DFT results

At the r2SCAN+U level, CaNi<sub>4</sub>O<sub>8</sub> in R-3m shows a surface oxygen vacancy formation energy of 1.08 eV.